First-principles data

monoclinic Y2TiVO6 (space group P21/c, monoclinic) was studied in r²SCAN+U, where its mean V spin magnetic moment including the spin polarization it induces equals 3 Bohr magnetons.

orthorhombic NaMnSeS (space group Pmmn, orthorhombic) was studied in r2SCAN, where its mean Mn spin magnetic moment including the spin polarization it induces equals 3.89 Bohr magnetons.

Within r²SCAN+U, rhombohedral CaFe3(CO3)4 (space group R3, rhombohedral) is found to have a mean Fe spin magnetic moment including the spin polarization it induces of 4 Bohr magnetons.

cubic Ti6GaSn (space group Pm-3, cubic) was studied in r2SCAN, where its mean Ti spin magnetic moment including the spin polarization it induces equals 0.44 Bohr magnetons.

LiMnF4 (space group P21/c) was studied in r²SCAN+U, where its mean Mn spin magnetic moment including the spin polarization it induces equals 4 Bohr magnetons.

triclinic AuGeF6 (space group P-1, triclinic) was studied in r²SCAN+rVV10, where its mean Au spin magnetic moment including the spin polarization it induces equals 1 Bohr magnetons.

Within r2SCAN, Sc4CoGa (space group C2/c) is found to have a mean Co spin magnetic moment including the spin polarization it induces of 1.5 Bohr magnetons.

monoclinic NiAuSe4 (space group P2/m, monoclinic) was studied in r2SCAN, where its mean Ni spin magnetic moment including the spin polarization it induces equals 1 Bohr magnetons.

Within r2SCAN, La2PdInO6 (space group P21/c) is found to have a mean Pd spin magnetic moment including the spin polarization it induces of 1 Bohr magnetons.

Fe2(C2O4)(HPO4)2·4H2O (space group P21/c) was studied in r²SCAN+U+rVV10, where its mean Fe spin magnetic moment including the spin polarization it induces equals 5 Bohr magnetons.

Within r2SCAN, tetragonal RhPd4Pt5 (space group P4/mmm, tetragonal) is found to have a mean Rh spin magnetic moment including the spin polarization it induces of 1.07 Bohr magnetons.

tetragonal Hf2Co2Ga (space group P4/mbm, tetragonal) was studied in r2SCAN, where its mean Co spin magnetic moment including the spin polarization it induces equals 0.95 Bohr magnetons.

Within r²SCAN+U, triclinic Ag7CoF12 (space group P-1, triclinic) is found to have a mean Co spin magnetic moment including the spin polarization it induces of 4 Bohr magnetons.

tetragonal Cu2FeGeS4 (space group I-4, tetragonal) was studied in r2SCAN, where its mean Fe spin magnetic moment including the spin polarization it induces equals 4 Bohr magnetons.

Within r²SCAN+rVV10, triclinic C12H34Gd2N2O26P4 (space group P-1, triclinic) is found to have a mean Gd spin magnetic moment including the spin polarization it induces of 7 Bohr magnetons.

Er3CoGaS7 (space group P63) was studied in r2SCAN, where its mean Co spin magnetic moment including the spin polarization it induces equals 2.99 Bohr magnetons.

Within r²SCAN+U+rVV10, MnH2Cl2 (space group C2/m) is found to have a mean Mn spin magnetic moment including the spin polarization it induces of 5 Bohr magnetons.

Within r²SCAN+U, triclinic BaFe2Nb4O14 (space group P-1, triclinic) is found to have a mean Fe spin magnetic moment including the spin polarization it induces of 5 Bohr magnetons.

Within r²SCAN+U, Ni-diopside (CaNiSi2O6) is found to have a mean Ni spin magnetic moment including the spin polarization it induces of 2 Bohr magnetons.

CdI2-type VI2 (space group P-3m1) was studied in r²SCAN+U+rVV10, where its mean V spin magnetic moment including the spin polarization it induces equals 3 Bohr magnetons.

Within r2SCAN, orthorhombic Ba2MnAs2 (space group Ibam, orthorhombic) is found to have a mean Mn spin magnetic moment including the spin polarization it induces of 4.79 Bohr magnetons.

rhombohedral NiRuRhIr (space group R3m, rhombohedral) was studied in r2SCAN, where its mean Ni spin magnetic moment including the spin polarization it induces equals 0.77 Bohr magnetons.

monoclinic Ba2MnSi2O7 (space group C2/c, monoclinic) was studied in r²SCAN+U, where its mean Mn spin magnetic moment including the spin polarization it induces equals 5 Bohr magnetons.

tetragonal CoIn2Se4 (space group I-4, tetragonal) was studied in r²SCAN+rVV10, where its mean Co spin magnetic moment including the spin polarization it induces equals 3 Bohr magnetons.